formula & symmetry & functional & result \\
\hline
La$_{2}$YTaO$_{7}$ & Cmcm & DFT-r2SCAN & field gradient Vzz (Ta) 25.3 ×10²¹ V/m²; field gradient's asymmetry (Ta) 0.59; quadrupole coupling size (Ta) 1943 MHz; highest NQR line (Ta) 401 MHz \\
Ti$_{3}$P & I$\bar{4}$ & DFT-r2SCAN & field gradient Vzz (P) 1.48 ×10²¹ V/m²; field gradient's asymmetry (P) 0.44 \\
Rh$_{4}$Zn$_{2}$GaSi & P4/mmm & DFT-r2SCAN & field gradient Vzz (Rh) -1.02 ×10²¹ V/m²; field gradient's asymmetry (Rh) 0.79; field gradient Vzz (Ga) -0.14 ×10²¹ V/m²; field gradient's asymmetry (Ga) 0.00; quadrupole coupling size (Ga) 0.583 MHz; highest NQR line (Ga) 0.292 MHz \\
Pd$_{9}$PtSb$_{2}$ & P4/mmm & DFT-r2SCAN & field gradient Vzz (Sb) -3.55 ×10²¹ V/m²; field gradient's asymmetry (Sb) 0.00; quadrupole coupling size (Sb) 46.6 MHz; highest NQR line (Sb) 14.0 MHz \\
La2ScPd3Ga4 & P-4m2 & DFT-r2SCAN & field gradient Vzz (La) 9.62 ×10²¹ V/m²; field gradient's asymmetry (La) 0.77; quadrupole coupling size (La) 47.9 MHz; highest NQR line (La) 9.62 MHz; field gradient Vzz (Sc) -0.28 ×10²¹ V/m²; field gradient's asymmetry (Sc) 0.00 \\
V$_{12}$Ge$_{3}$P & Pmmm & DFT-r2SCAN & field gradient Vzz (P) -0.74 ×10²¹ V/m²; field gradient's asymmetry (P) 0.29 \\
Na2BeSnCl6 & R3 & r²SCAN+rVV10 & field gradient Vzz (Be) 0.97 ×10²¹ V/m²; field gradient's asymmetry (Be) 0.00; quadrupole coupling size (Be) 1.24 MHz; highest NQR line (Be) 0.618 MHz; field gradient Vzz (Sn) -10.9 ×10²¹ V/m²; field gradient's asymmetry (Sn) 0.00 \\
KLaMgS$_{3}$ & Pnma & r²SCAN+rVV10 & field gradient Vzz (K) 0.55 ×10²¹ V/m²; field gradient's asymmetry (K) 0.29; quadrupole coupling size (K) 0.801 MHz; highest NQR line (K) 0.406 MHz; field gradient Vzz (La) 6.70 ×10²¹ V/m²; field gradient's asymmetry (La) 0.64 \\
Sr$_{2}$RhAg & P4/mmm & DFT-r2SCAN & field gradient Vzz (Sr) -0.88 ×10²¹ V/m²; field gradient's asymmetry (Sr) 0.00; quadrupole coupling size (Sr) 6.48 MHz; highest NQR line (Sr) 1.08 MHz; field gradient Vzz (Rh) 3.07 ×10²¹ V/m²; field gradient's asymmetry (Rh) 0.00 \\
Hf$_{2}$TiN & Immm & DFT-r2SCAN & field gradient Vzz (Hf) 15.0 ×10²¹ V/m²; field gradient's asymmetry (Hf) 0.36; quadrupole coupling size (Hf) 1219 MHz; highest NQR line (Hf) 258 MHz; field gradient Vzz (Ti) -8.23 ×10²¹ V/m²; field gradient's asymmetry (Ti) 0.17 \\
C9H14Cl2OTi & P21 & r²SCAN+rVV10 & field gradient Vzz (Ti) -4.29 ×10²¹ V/m²; field gradient's asymmetry (Ti) 0.78; quadrupole coupling size (Ti) 25.6 MHz; highest NQR line (Ti) 5.13 MHz; field gradient Vzz (O) -17.7 ×10²¹ V/m²; field gradient's asymmetry (O) 0.78 \\
C$_{14}$H$_{13}$N$_{5}$OZn & P$\bar{1}$ & r²SCAN+rVV10 & field gradient Vzz (Zn) 5.25 ×10²¹ V/m²; field gradient's asymmetry (Zn) 0.31; quadrupole coupling size (Zn) 15.5 MHz; highest NQR line (Zn) 4.57 MHz; field gradient Vzz (O) 13.5 ×10²¹ V/m²; field gradient's asymmetry (O) 0.95 \\
CaAu5In2 & Immm & DFT-r2SCAN & field gradient Vzz (Ca) 2.73 ×10²¹ V/m²; field gradient's asymmetry (Ca) 0.15; quadrupole coupling size (Ca) 2.69 MHz; highest NQR line (Ca) 0.576 MHz; field gradient's asymmetry (In) 1 \\
Ca$_{2}$PaNpO$_{8}$ & P2/m & DFT-r2SCAN & field gradient Vzz (Np) -66.3 ×10²¹ V/m²; field gradient's asymmetry (Np) 0.42 \\
Y$_{2}$CrN$_{3}$ & Immm & DFT-r2SCAN & field gradient Vzz (Y) -1.68 ×10²¹ V/m²; field gradient's asymmetry (Y) 0.16; field gradient Vzz (Cr) 11.4 ×10²¹ V/m²; field gradient's asymmetry (Cr) 0.85; quadrupole coupling size (Cr) 41.5 MHz; highest NQR line (Cr) 23.1 MHz \\
La8CoIn2 & C2/m & DFT-r2SCAN & field gradient Vzz (Co) 9.88 ×10²¹ V/m²; field gradient's asymmetry (Co) 0.36; quadrupole coupling size (Co) 100 MHz; highest NQR line (Co) 21.2 MHz; field gradient Vzz (In) 5.33 ×10²¹ V/m²; field gradient's asymmetry (In) 0.90 \\
Ca$_{6}$Ga$_{2}$NF & Fm$\bar{3}$m & DFT-r2SCAN & field gradient Vzz (Ca) -2.75 ×10²¹ V/m²; field gradient's asymmetry (Ca) 0.00; quadrupole coupling size (Ca) 2.71 MHz; highest NQR line (Ca) 0.582 MHz; field gradient Vzz (Ga) 0.00 ×10²¹ V/m²; field gradient Vzz (N) 0.00 ×10²¹ V/m² \\
NaVF$_{4}$ & P2$_{1}$/c & r²SCAN+U & field gradient Vzz (Na) -0.69 ×10²¹ V/m²; field gradient's asymmetry (Na) 0.87; quadrupole coupling size (Na) 1.74 MHz; highest NQR line (Na) 0.971 MHz; field gradient Vzz (V) -9.05 ×10²¹ V/m²; field gradient's asymmetry (V) 0.05 \\
FrLiMgTe$_{2}$ & I$\bar{4}$m2 & r²SCAN+rVV10 & field gradient Vzz (Fr) -4.09 ×10²¹ V/m²; field gradient's asymmetry (Fr) 0.00; field gradient Vzz (Li) -0.007 ×10²¹ V/m²; field gradient's asymmetry (Li) 0.00; quadrupole coupling size (Li) 0.0069 MHz; highest NQR line (Li) 0.0034 MHz \\
RbMgCd$_{3}$Sb$_{3}$ & Pmm2 & r²SCAN+rVV10 & field gradient Vzz (Rb) -0.38 ×10²¹ V/m²; field gradient's asymmetry (Rb) 0.43; quadrupole coupling size (Rb) 1.24 MHz; highest NQR line (Rb) 0.637 MHz; field gradient Vzz (Mg) -1.08 ×10²¹ V/m²; field gradient's asymmetry (Mg) 0.68 \\
SrBO$_{2}$(OH) & P2$_{1}$/c & DFT-r2SCAN & field gradient Vzz (Sr) -4.92 ×10²¹ V/m²; field gradient's asymmetry (Sr) 0.29; quadrupole coupling size (Sr) 36.3 MHz; highest NQR line (Sr) 6.00 MHz; field gradient Vzz (H) 2.12 ×10²¹ V/m²; field gradient's asymmetry (H) 0.13 \\
Cs$_{4}$EuSn$_{3}$Se$_{9}$ & R3 & r²SCAN+rVV10 & field gradient Vzz (Eu) -1.77 ×10²¹ V/m²; field gradient's asymmetry (Eu) 0.00; quadrupole coupling size (Eu) 38.6 MHz; highest NQR line (Eu) 11.6 MHz; field gradient Vzz (Sn) 9.42 ×10²¹ V/m²; field gradient's asymmetry (Sn) 0.84 \\
LaZnAsN & P6$_{3}$mc & DFT-r2SCAN & field gradient Vzz (La) 17.8 ×10²¹ V/m²; field gradient's asymmetry (La) 0.00; quadrupole coupling size (La) 88.7 MHz; highest NQR line (La) 19.0 MHz; field gradient Vzz (Zn) -6.80 ×10²¹ V/m²; field gradient's asymmetry (Zn) 0.00 \\
Co5PdSe8 & F-43m & DFT-r2SCAN & field gradient Vzz (Pd) 0.00 ×10²¹ V/m² \\
AcNiSi$_{3}$ & I4mm & DFT-r2SCAN & field gradient Vzz (Ac) 7.75 ×10²¹ V/m²; field gradient's asymmetry (Ac) 0.00; field gradient Vzz (Ni) -0.80 ×10²¹ V/m²; field gradient's asymmetry (Ni) 0.00; quadrupole coupling size (Ni) 3.12 MHz; highest NQR line (Ni) 1.56 MHz \\
Li$_{2}$BeGeO$_{4}$ & I$\bar{4}$ & DFT-r2SCAN & field gradient Vzz (Be) -0.015 ×10²¹ V/m²; field gradient's asymmetry (Be) 0.00; quadrupole coupling size (Be) 0.019 MHz; highest NQR line (Be) 0.010 MHz; field gradient Vzz (Ge) -0.72 ×10²¹ V/m²; field gradient's asymmetry (Ge) 0.00 \\
Ba$_{2}$TlPb & P2$_{1}$/m & DFT-r2SCAN & field gradient Vzz (Tl) -8.22 ×10²¹ V/m²; field gradient's asymmetry (Tl) 0.96; field gradient Vzz (Pb) -27.8 ×10²¹ V/m²; field gradient's asymmetry (Pb) 0.61 \\
sodalite-type Sr$_{4}$Al$_{6}$O$_{12}$S & - & DFT-r2SCAN & field gradient Vzz (S) 0.00 ×10²¹ V/m² \\
PrCo(CN)$_{6}$ & P6$_{3}$/mmc & DFT-r2SCAN & field gradient Vzz (Co) -0.117 ×10²¹ V/m²; field gradient's asymmetry (Co) 0.00; quadrupole coupling size (Co) 1.19 MHz; highest NQR line (Co) 0.255 MHz; field gradient Vzz (C) -5.67 ×10²¹ V/m²; field gradient's asymmetry (C) 0.04 \\
Rb3Na2I3Cl2 & I4/mmm & r²SCAN+rVV10 & field gradient Vzz (Na) 1.45 ×10²¹ V/m²; field gradient's asymmetry (Na) 0.00; quadrupole coupling size (Na) 3.64 MHz; highest NQR line (Na) 1.82 MHz; field gradient Vzz (Cl) -2.34 ×10²¹ V/m²; field gradient's asymmetry (Cl) 0.00 \\
In$_{4}$Cl$_{3}$F & Pmn2$_{1}$ & r²SCAN+rVV10 & field gradient Vzz (F) 3.42 ×10²¹ V/m²; field gradient's asymmetry (F) 0.36 \\
Rb$_{2}$CoAgH$_{6}$ & P$\bar{3}$m1 & DFT-r2SCAN & field gradient Vzz (Rb) 5.29 ×10²¹ V/m²; field gradient's asymmetry (Rb) 0.00; quadrupole coupling size (Rb) 17.1 MHz; highest NQR line (Rb) 8.54 MHz; field gradient Vzz (Co) 1.53 ×10²¹ V/m²; field gradient's asymmetry (Co) 0.00 \\